Calculated properties

At the r²SCAN level, fluorite-type ScH2 (Fm-3m) shows a volume of the conventional unit cell (12 atoms) of 108.1 Å³.

According to r²SCAN, CaIrGaMg (R3m) has a volume of the conventional unit cell (hexagonal axes) of 266.8 Å³ and a number of formula units Z of 3.

At the PBE+D3(BJ) level, zinc-blende HgSe (F-43m) shows a volume of the conventional unit cell of 236.5 Å³ and a number of atoms in the cell of 8.

According to HSE, ScIn3Ga2N6 (P3m1) has a volume of the conventional unit cell of 166.9 Å³ and a number of formula units Z of 1.